Calculated properties

monoclinic Zr<sub>2</sub>Se<sub>3</sub>Te (Cm) by PBE+D3(BJ) => unit cell volume 306.4 Å³, number of formula units Z 2
Sr5PbS6 (P-31m) by DFT-PBEsol => unit cell volume (Z = 1) 322.5 Å³
Tl2TiO3 (Pnma) by DFT-r2SCAN => unit cell volume 464.2 Å³, number of formula units Z 4
GaCl2F (Ama2) by r²SCAN+rVV10 => unit cell volume 456.3 Å³, number of atoms in the cell 16
rock-salt SrO by r²SCAN+rVV10 => unit cell volume 135.8 Å³, number of formula units Z 4
hcp Na by DFT-PBE => unit cell volume 73.63 Å³, number of atoms in the cell 2, volume per atom 36.81 Å³
tetragonal ZnGa<sub>2</sub>TiN<sub>4</sub> (I-42m) by DFT-r2SCAN => unit cell volume 186.6 Å³, number of formula units Z 2
trigonal CdZnSe<sub>2</sub> (P3m1) by PET-MAD-S 1.6 (machine-learned potential) => unit cell volume 102.8 Å³, number of formula units Z 1